Simulation summary

In0.5Ga0.5As0.3125P0.6875/ZnS0.375Se0.625 on Ge(110); HSE06 + spin-orbit coupling (remark: this method failed a lab check: barrier for electrons); E_c(ZnS0.375Se0.625) - E_c(In0.5Ga0.5As0.3125P0.6875) 0.005 eV
V4Ti3TaSi4 (I4mm, No. 107); GGA-PBEsol; near-Fermi-level density of states (DOS, window half-width ≈ 0.4 eV) 0.536 states/eV per atom
Sc4CSeS2 (P2/m, No. 10); r²SCAN; Sc 3d contribution to N(E_F) in states per eV per Sc atom 0.56; C 2p contribution to N(E_F) in states per eV per C atom 0.057; Se 4p contribution to N(E_F) in states per eV per Se atom 0.059; S 3p contribution to N(E_F) in states per eV per S atom 0.056
BaMgPd2 (Pmmn); r²SCAN; ratio of absorption cross-section to particle volume for a small sphere suspended in water at wavelengths of 400 to 700 nm 26 μm²/μm³; ratio of absorption cross-section to particle volume for a small sphere suspended in water at wavelengths of 700 to 1350 nm 6.6 μm²/μm³
Rh3BaB2 (P6/mmm, No. 191); r²SCAN; first-neighbor distance r(Rh–B) 2.22 Å; NN Ba–Ba separation 2.96 Å
PbFCl-type lanthanum fluoride selenide (P4/nmm, No. 129); r²SCAN; average volume per atom 20.6 Å^3/atom
IrPdSb (P21/m); r²SCAN; electric field gradient V_zz at Pd -5.23 ×10²¹ V/m²; quadrupole asymmetry parameter for palladium 0.12; magnitude of the Pd quadrupole coupling constant 83.5 MHz; max. NQR freq. (Pd) 25.0 MHz; electric field gradient V_zz at Sb -14.9 ×10²¹ V/m²; quadrupole asymmetry parameter for antimony 0.13
In3Au4Sb (Pmm2, No. 25); r²SCAN; ħω_p (intraband, unscreened) 6.45 eV; minimum unscreened plasma energy over polarizations 5.27 eV; lowest plasmon energy 10.67 eV; localized surface plasmon resonance quality factor −ε_1/ε_2 at 633 nm 1.2; α_s (opaque sample) 19 %; daylight transmittance of a 10 nm film 18 %